Ga3SbTe6 (R3m) | rev-vdW-DF2 | cell volume V (hexagonal axes) 845.9 Å³ | number of formula units Z 3